First-principles data

## C20H15AuN2Sn (space group C2/c)
r2SCAN+rVV10 results
principal component of the electric field gradient at the nitrogen site: -5.58 ×10²¹ V/m²
EFG asymmetry (N): 0.04
magnitude of C_Q(N): 2.76 MHz
N NQR frequency ν_NQR (highest line): 2.10 MHz
principal component of the electric field gradient at the tin site: 52.0 ×10²¹ V/m²
EFG asymmetry (Sn): 0.00

## F6Ge2Pb (space group C2/m), neutral Pb self-interstitial, 36-site supercell, all Δμ = 0 relative to the elemental phases
r²SCAN results
defect formation enthalpy ΔH_f: 3.19 eV